DFT results

Ca2ZrO4 in I4/mmm was studied in r2SCAN meta-GGA, where its formation energy from the elements equals -3.37 eV per atom.

Within r2SCAN meta-GGA, the (111) surface of WMo3 in Fm-3m is found to have a surface energy of 3.33 J m⁻².

Within r²SCAN+rVV10, amorphous Sb22Ge12S53Se13 (remark: a learned potential made the glass; this method failed its lab check; its conductivities tend to be low) is found to have a κ_AF at 100 K of 0.138 W m⁻¹ K⁻¹, a κ_AF at 150 K of 0.151 W m⁻¹ K⁻¹, a κ_AF at 200 K of 0.157 W m⁻¹ K⁻¹, a κ_AF at 250 K of 0.160 W m⁻¹ K⁻¹, a κ_AF at 400 K of 0.164 W m⁻¹ K⁻¹ and a κ_AF at 500 K of 0.165 W m⁻¹ K⁻¹.

La2CoGaO6 in R-3 was studied in r²SCANh, where its formation energy from the elements equals -2.81 eV per atom.